First-principles data

When OF₉P (R3) is calculated with r2SCAN+rVV10, the conventional cell volume (hexagonal axes) is 414.5 Å³ and the number of formula units Z is 3.
We ran WC on AgHSe (Cc) and found that its unit cell volume is 219.9 Å³ and its number of formula units Z is 4.
We ran r2SCAN meta-GGA on TaTi₂Ge₂Si₄ (C222) and found that its unit cell volume (18 atoms) is 264.6 Å³ and its volume per atom is 14.70 Å³.
We ran r2SCAN meta-GGA on the Cs-Au-Bi compound Cs₂AuBi (Cmcm) and found that its cell volume is 714.5 Å³, its number of formula units Z is 4 and its volume per atom is 44.66 Å³.
We ran PET-MAD-S 1.6 (machine-learned potential) on φ-In₂Ag and found that its unit cell volume (Z = 4) is 270.2 Å³.
We ran r2SCAN+SOC on ordered TaPtAl₀.₅In₀.₅ (P4̄m2) and found that its unit cell volume (6 atoms) is 114.9 Å³ and its volume per atom is 19.15 Å³.
When the Sc-Ru-Co compound Sc₂RuCo (P4/mmm) is calculated with HSE06 hybrid DFT, the conventional cell volume (Z = 1) is 62.29 Å³.
When ordered HgS₀.₇₅Te₀.₂₅ (Pm) is calculated with HSE06 hybrid DFT, the cell volume (8 atoms) is 225.4 Å³.
When the Mg-In-Sn compound Mg₄In₃Sn (P4/mmm) is calculated with TPSS, the volume of the conventional unit cell (8 atoms) is 185.3 Å³.
We ran DFT-LDA on Sn2CdO3 (P4/nmm) and found that its unit cell volume (Z = 2) is 212.8 Å³ and its volume per atom is 17.74 Å³.
When InAl5P2As4 (P3m1) is calculated with HSE06 hybrid DFT, the volume of the unit cell is 274.5 Å³ and the number of atoms in the cell is 12.
When Sr4NiPtCu2P4 (Imm2) is calculated with r2SCAN meta-GGA, the volume of the conventional unit cell is 498.7 Å³, the number of atoms in the cell is 24 and the volume per atom is 20.78 Å³.